Ti6NO2 [P-31m]
functional: MACE-MPA-0 (machine-learned potential)
cell volume V (9 atoms): 110.2 Å³

orthorhombic zirconium disilicide [Cmcm, No. 63]
functional: RPBE
cell volume V: 205.0 Å³
number of formula units Z: 4
volume per atom: 17.08 Å³

Ca3NdPd4 [P4/mmm]
functional: r2SCAN meta-GGA
cell volume V (8 atoms): 176.9 Å³

tetragonal Fe2KP4 [I4/mmm, No. 139]
functional: r2SCAN meta-GGA
cell volume V (Z = 2): 237.7 Å³

orthorhombic CdIn2N4Sn [Pmn21, No. 31]
functional: r²SCAN+rVV10
cell volume V (16 atoms): 247.5 Å³

cubic IrKO6SrW [F-43m, No. 216]
functional: DFT (PBEsol)
cell volume V (Z = 4): 483.2 Å³
volume per atom: 12.08 Å³

rhombohedral cobalt monogermanide [R-3m, No. 166]
functional: r2SCAN meta-GGA
cell volume V (hexagonal axes, Z = 3): 72.89 Å³
volume per atom: 12.15 Å³

cubic AlCaCsF6 [F-43m, No. 216]
functional: DFT (PBE)
cell volume V (Z = 4): 593.3 Å³